Calculated properties

formula  space group  method  result
Ba2SnSe2S2  P21/m  r2SCAN+rVV10 shifted to the HSE06 gap  refractive index at long wavelengths 2.30; electronic permittivity 5.30; refractive index at 589 nm 2.44; birefringence at long wavelengths 0.127; birefringence at 589 nm 0.143; onset of direct absorption at 1 per μm 2.70 eV
Dy$_6$CrSi$_2$S$_{14}$  P1, No. 1  r2SCAN shifted to the HSE06 gap  refractive index at long wavelengths 2.50; electronic permittivity 6.25; refractive index at 589 nm 2.62; birefringence at long wavelengths 0.045; birefringence at 589 nm 0.127; onset of direct absorption at 1 per μm 1.87 eV
Bi4O4ICl3  P4mm  r2SCAN shifted to the HSE06 gap+SOC  refractive index at long wavelengths 2.52; electronic permittivity 6.36; refractive index at 589 nm 2.70; birefringence at long wavelengths 0.210; birefringence at 589 nm 0.262; onset of direct absorption at 1 per μm 2.66 eV
K$_2$LaBiS$_4$ (potassium lanthanum bismuth sulfide)  P2/m, No. 10  r2SCAN+rVV10 shifted to the HSE06 gap  refractive index at long wavelengths 2.43; electronic permittivity 5.89; refractive index at 589 nm 2.61; birefringence at long wavelengths 0.200; birefringence at 589 nm 0.275; Abbe number 9.8
CsSH  I4/m, No. 87  r2SCAN+rVV10 shifted to the HSE06 gap  refractive index at long wavelengths 1.84; electronic permittivity 3.39; refractive index at 589 nm 1.88; birefringence at long wavelengths 0.052; birefringence at 589 nm 0.058; Abbe number 28
Na2PtRh2O6  C2/m  r2SCAN shifted to the HSE06 gap  refractive index at long wavelengths 2.30; electronic permittivity 5.31; refractive index at 589 nm 2.42; birefringence at long wavelengths 0.404; birefringence at 589 nm 0.473; Abbe number 14
LaYMo$_2$O$_8$ (lanthanum yttrium molybdenum oxide)  I-4, No. 82  r2SCAN+U shifted to the HSE06 gap  refractive index at long wavelengths 2.21; electronic permittivity 4.87; refractive index at 589 nm 2.29; birefringence at long wavelengths 0.060; birefringence at 589 nm 0.126; onset of direct absorption at 1 per μm 1.81 eV
Bi$_4$O$_5$F$_2$  P-1, No. 2  r2SCAN shifted to the HSE06 gap+SOC  refractive index at long wavelengths 2.20; electronic permittivity 4.84; refractive index at 589 nm 2.31; birefringence at long wavelengths 0.204; birefringence at 589 nm 0.234; Abbe number 13